{"compound": "BaInP", "space_group": "P3m1", "method": "r²SCAN+rVV10 shifted to the HSE06 gap", "computed energy difference ΔE (absorption onset minus band gap) [eV]": 0.10, "optical absorption edge at 10 μm⁻¹ (direct transitions only) [eV]": 1.52, "α_dir(589 nm) [per μm]": 37, "ideal solar cell efficiency η (thickness L = 0.5 μm, direct absorption) [%]": 22.5}